First-principles data

We ran DFT-r2SCAN on the (100) surface of A15 Nb3Pt in Pm-3n (remark: on (100), next to Nb) and found that its r2SCAN dissociative adsorption energy of CH<sub>4</sub> (adjacent fragments) is -0.64 eV.
We ran DFT-r2SCAN on Sc3HfO4 in Cmmm and found that its V/N is 11 Å3/atom.
We ran r2SCAN+rVV10 on monoclinic Fr<sub>2</sub>GeSe<sub>4</sub> in C2/m and found that its Bader partial charge averaged over Fr sites is 0.81 e, its Bader partial charge averaged over Ge sites is 1.02 e and its Bader partial charge averaged over Se sites is -0.66 e.
When tetragonal lanthanum palladium silver arsenide La<sub>2</sub>Pd<sub>4</sub>AgAs<sub>3</sub> in P-4m2 is calculated with DFT-r2SCAN, the lightness (L*) is 72, the CIELAB red-green coordinate a* is 2, the CIE b* is -2 and the metric chroma C*<sub>ab</sub> is 2.
When orthorhombic Be<sub>3</sub>HgS<sub>3</sub>Se in Pmm2 is calculated with DFT-PBEsol, the transverse acoustic velocity v<sub>T</sub> in polycrystalline form is 2.976 km s⁻¹ and the Debye temperature Θ<sub>D</sub> from the average sound velocity is 381.8 K.
When Sc on Hf's site next to W on Hf's site in HfZrO4 in Pc (an ordered alloy) is calculated with DFT-r2SCAN (remark: some electrons of Sc_Hf–W_Hf(-5) may be the host's own; some electrons of W_Hf(-4) may be the host's own), the binding energy E<sub>b</sub> for Sc<sub>Hf</sub>′ + W<sub>Hf</sub>′′′′ → (Sc<sub>Hf</sub>–W<sub>Hf</sub>)′′′′′ (energy cost of separating the pair) is -0.37 eV.
When glassy Nb<sub>0.5</sub>Ta<sub>0.34</sub>Zr<sub>0.16</sub>O<sub>2.42</sub> is calculated with r2SCAN+rVV10 (remark: a learned potential made the glass), the mass density is 5.688 g/cm³, the Young's modulus is 88.2 GPa, the average cation coordination is 5.88, the mean nearest-neighbour bond distance is 2.003 angstrom and the ΔE<sub>f</sub> is -3.02 eV atom⁻¹.
When a calcium vacancy defect in monoclinic calcium zinc oxide CaZn<sub>3</sub>O<sub>4</sub> in Cm is calculated with r2SCAN with HSE06 band edges, the charge-state transition level (-/2-) referenced to the VBM is 2.15 eV and the charge-state transition level (-/2-) under the CBM is 0.88 eV.
We ran r2SCAN+U+rVV10 on trigonal Mn<sub>13</sub>Si<sub>2</sub>I<sub>24</sub> in P-3 and found that its bulk modulus B<sub>0</sub> is 19 GPa.
When CsPdO6I in P312 is calculated with HSE12+SOC (remark: doubtful), the directionally averaged hole effective mass (harmonic mean) is 2.755 mₑ.
We ran r2SCAN+D3(BJ) on 3R-Lu<sub>2</sub>CCl<sub>2</sub> (uniaxially strained by +2% along [1-100], zero transverse strain) (remark: doubtful) and found that its directionally averaged hole effective mass (harmonic mean) is 1.008 mₑ.
We ran r2SCAN+rVV10 on monoclinic InSbSe in Cm and found that its max. phonon frequency is 221 1/cm, its highest zone-center longitudinal optical phonon frequency is 221 1/cm, its average phonon frequency is 123 1/cm, its Debye temperature from the first moment of the phonon density of states is 236 K, its largest phonon band gap is 34 1/cm and its phonon zero-point energy E<sub>ZP</sub> is 22.8 meV/atom.
We ran r2SCAN+rVV10 on Ga2TeSeS in Cc, #9 and found that its centroid of the occupied Te 5p PDOS (E<sub>VBM</sub> = 0) is -2.21 eV, its per-atom electron population of the occupied Se(4p) states is 4.4, its centroid of the occupied Se 4p PDOS (E<sub>VBM</sub> = 0) is -2.85 eV, its per-atom electron population of the occupied S(3p) states is 4.6 and its centroid of the occupied S 3p PDOS (E<sub>VBM</sub> = 0) is -2.17 eV.
When interstitial H in Mg2Mo3O8 in P63mc is calculated with r2SCAN with HSE06 band edges, the luminescence band width at 300 K for capture of a hole by the defect with charge 0 is 0.48 eV.
When monoclinic NaSbSe<sub>2</sub> in C2/c is calculated with r2SCAN+rVV10, the V/N is 26 Å3/atom.
When trigonal lanthanum copper zinc phosphide LaCuZnP<sub>2</sub> in P3m1 is calculated with DFT-HSE06, the calculated band gap E<sub>g</sub> is 0.5 eV.
When CsKCoBr4 in P21/m is calculated with r2SCAN+U+rVV10, the asymptotic Curie temperature is -9.0 K.
When the (100) surface of monoclinic Dy2O3 in C2/m (ending in DyO over O, from the bulk band edges) is calculated with DFT-HSE06 (remark: 4f levels left out), the surface ionization potential is 5.3 eV.
When SrRuO3 in P21/m is calculated with DFT-r2SCAN, the mean combined spin moment of each Ru atom and the polarization it induces is 2 μ_B.
We ran r2SCAN+rVV10 on Ag2MgAlSe4 in I-4 and found that its per-atom electron population of the occupied Ag(4d) states is 9.8, its occupied Ag 4d band centre relative to E<sub>F</sub> is -3.30 eV, its per-atom electron population of the occupied Al(3p) states is 1.7, its per-atom electron population of the occupied Se(4p) states is 4.9 and its occupied Se 4p band centre relative to E<sub>F</sub> is -2.42 eV.
When hexagonal niobium vanadium germanide Nb<sub>2</sub>V<sub>3</sub>Ge in P6<sub>3</sub>/mmc is calculated with DFT-r2SCAN, the mean Bader atomic volume of niobium is 16.6 Å3, the mean Bader atomic volume of vanadium is 12.8 Å3 and the mean Bader atomic volume of germanium is 18.2 Å3.
When a thin (110)-oriented layer of ZrTaRu intermetallic (thickness ≈ 11 Å, Rh substituted for the outermost Ru) is calculated with DFT-HSE06, the density of states within about 0.2 eV of the Fermi energy is 0.522 states/eV per atom.
We ran r2SCAN+rVV10 on tetragonal ordered CdTe<sub>0.25</sub>Se<sub>0.5</sub>S<sub>0.25</sub> in I-42m and found that its calculated band gap E<sub>g</sub> is 1.1 eV.
We ran r2SCAN+U+rVV10 on CsNaCoBr4 in P21/m and found that its mean combined spin moment of each Co atom and the polarization it induces is 3 μ_B.
When valence-band holes in rhombohedral calcium lanthanum bismuth telluride CaLaBiTe in R3m is calculated with HSE06 + spin-orbit coupling, the thermoelectric power (TEP) at 300 K with doping of 1e+18 per cubic centimetre is 137 μV K⁻¹, the thermoelectric power (TEP) at 300 K with doping of 1e+19 per cubic centimetre is 176 μV K⁻¹ and the thermoelectric power (TEP) at 300 K with doping of 1e+20 per cubic centimetre is 71 μV K⁻¹.
When orthorhombic ZnSnN2 in Pna21 is calculated with evGW0, the calculated band gap E<sub>g</sub> is 1.4 eV.
We ran DFT-HSE06 on Li migration by the interstitial mechanism in AlAs in F-43m (zinc-blende, charge +1) and found that its 3D migration energy barrier E<sub>m</sub> is 0.67 eV.
We ran r2SCAN+U on tetragonal strontium americium titanium oxide SrAm<sub>2</sub>Ti<sub>2</sub>O<sub>7</sub> in I4/mmm and found that its formation enthalpy is -3.3 eV atom⁻¹.
When half-Heusler BiPdLa is calculated with rSCAN (remark: doubtful: it includes the strain energy of another functional's geometry), the formation enthalpy is -1.1 eV atom⁻¹.
We ran DFT-HSE06 on trigonal tungsten molybdenum oxide WMo<sub>2</sub>O<sub>8</sub> in P-3m1 (under biaxial strain of +3% in the (001) plane, other dimensions fixed) and found that its density of states within about 0.4 eV of the Fermi energy is 0.214 states/eV per atom.
We ran DFT-PBEsol on a neutral iron vacancy defect (site 4 of 4) in orthorhombic iron nickel boride Fe<sub>5</sub>Ni<sub>3</sub>B<sub>4</sub> in Amm2 (supercell of 36 atoms) and found that its density of states within about 0.4 eV of the Fermi energy is 0.783 states/eV per atom, its spin polarization around the Fermi energy is -26.32 %, its total spin magnetic moment of the cell is 25.61 μ_B and its maximum spin magnetic moment on a single atom is 1.933 μ_B.
We ran mBEEF on CaCdZnSi2 in I-4m2 and found that its formation enthalpy is -0.1 eV atom⁻¹.